Formula & Space group & Case & Theory & Result \\
\hline
TiAl$_3$ & Pm-3m & on the lattice of TiRu3 & GGA-PBEsol & lowest optical phonon at the zone centre (negative if imaginary) 309.5 cm⁻¹ \\
Sc$_3$Zn$_7$Al$_2$ & R-3m & - & r²SCAN & mean Bader charge (Sc) 1.45 e; mean Bader charge (Zn) -0.75 e; mean Bader charge (Al) 0.46 e \\
VTaC & P21/m & - & GGA-PBEsol & density of states within about 0.2 eV of the Fermi level 0.416 states/eV per atom; shear modulus (Hill average) 122.5 GPa; Young's modulus (Hill average) 314.4 GPa; Drude plasma energy (mean over directions) 2.735 eV; resistivity times mean free path, ρλ (mean over directions) 23.52 10⁻¹⁶ Ω m²; Poisson's ratio (Hill average) 0.283 \\
Zn$_3$Al$_2$SeS$_5$ & R3 & - & r²SCAN & shear modulus 29.2 GPa; Young's modulus 74.1 GPa; Poisson ratio 0.27; density 3.48 g/cm³; hydrostatic bulk modulus 53.0 GPa; universal anisotropy index 0.17 \\
Mn₂YC₂ & I4/mmm & spins alternating (110) planes & PBEsol+SOC & theoretical band gap 0.00 eV \\
Ba$_2$CdBi$_2$ & Cmc2$_1$ & - & r²SCAN+rVV10 & energy above hull 0.0 meV/atom; cohesive energy 3.13 eV/atom; density 6.80 g/cm³; formation energy with spin-orbit coupling -0.943 eV/atom \\
MgCdZnSe$_2$S & C2 & - & GGA-PBEsol & static dielectric constant 9.2 \\
Ca$_2$Pt$_7$GaAs$_3$ & I-4m2 & - & r²SCAN & electrons per atom (filled shells, Pt 5d) 9.0; band centre from the Fermi level (filled shells, Pt 5d) -3.64 eV; electrons per atom (filled shells, Ga 4s) 1.3; band centre from the Fermi level (filled shells, Ga 4s) -7.29 eV; electrons per atom (filled shells, Ga 4p) 2.2; band centre from the Fermi level (filled shells, Ga 4p) -4.92 eV \\
Hf$_2$RuAu$_3$ & P4mm & - & r²SCAN & volume 17.8 Å³/atom \\
GaAl2N3 & Cm & C on N's site, site 2a at 0.85 0 0.82, in the growth that favours it most & r²SCAN with HSE06 band edges & formation energy with Fermi level at valence band top (charge +3) 2.30 eV; formation energy with Fermi level at valence band top (charge 0) 2.91 eV; formation energy with Fermi level at valence band top (charge -1) 4.55 eV \\
Ba4Pt2ZnCuSb4 & Imm2 & - & GGA-PBEsol & density of states within about 0.4 eV of the Fermi level 0.265 states/eV per atom; highest zone-centre vibration of the computed cell 185.3 cm⁻¹ \\
TiTaBi & P4/nmm & - & r²SCAN+rVV10 & wavelength (dip in reflectance) 600 nm; reflectance (dip in reflectance) 42 % \\
YCuO$_3$ & Pbcm & at 600 K & r²SCAN & cubic forces at classical thermal displacements percent of harmonic 21; four phonon percent of heat carrying phonons scattering 8; tunnelling percent of conductivity 10 \\
Cs$_4$RbAg$_3$F$_{12}$ & I4/mmm & - & r²SCAN & Curie temperature 131 K; mean field temperature 232 K; Curie Weiss temperature 73 K; magnon bandwidth 189 meV \\
NaYb$_2$OsO$_6$ & Pmn2$_1$ & - & r²SCAN & magnetisation 0.088 T \\
La$_2$Pd$_4$CuSn$_3$ & P-4m2 & - & r²SCAN & states at the Fermi level per eV per atom of its element (La 5d) 0.84; states at the Fermi level per eV per atom of its element (La 4f) 0.096; states at the Fermi level per eV per atom of its element (Pd 4d) 0.27; states at the Fermi level per eV per atom of its element (Cu 3d) 0.14; states at the Fermi level per eV per atom of its element (Sn 5s) 0.047; states at the Fermi level per eV per atom of its element (Sn 5p) 0.63 \\